DFT results

RuPSe [P21/c] by r2SCAN meta-GGA -> unit cell volume 199.2 Å³, number of formula units Z 4
O1 Si1 Yb3 [Pnma] by r2SCAN+rVV10 -> unit cell volume 394.2 Å³, number of atoms in the cell 20, volume per atom 19.71 Å³
magnesium dicarbide [P42/mnm] by r2SCAN meta-GGA -> unit cell volume (Z = 2) 76.45 Å³
Co5 Cu1 Mo2 [Amm2] by r2SCAN meta-GGA (remark: doubtful: a missing or small moment may come from starting with too little spin, or none) -> unit cell volume 182.2 Å³, number of formula units Z 2, volume per atom 11.39 Å³
O2 S1 V2 [I41md] by DFT (PBEsol) -> unit cell volume (Z = 4) 281.7 Å³
Cr1 Na2 O3 [Fddd] by PBE+U -> unit cell volume (Z = 16) 1044 Å³
As1 Au5 Ni1 [P4/mmm] by r2SCAN meta-GGA -> unit cell volume (7 atoms) 124.1 Å³
Ba2CaReS6 [I4/m] by PET-OMat-S (machine-learned potential) -> unit cell volume 505.4 Å³, number of formula units Z 2
hcp cobalt metal by EAM (force field) -> unit cell volume 22.27 Å³, number of atoms in the cell 2
Sb2 Ti5 W1 [P-4m2] by mBEEF -> unit cell volume (Z = 1) 135.5 Å³, volume per atom 16.94 Å³
K5 Sb1 Te1 [P63/mmc] by HSE06+D3 -> unit cell volume (Z = 2) 575.8 Å³
CaReF6 [R-3m] by DFT (PBEsol) -> unit cell volume (hexagonal axes, Z = 3) 302.7 Å³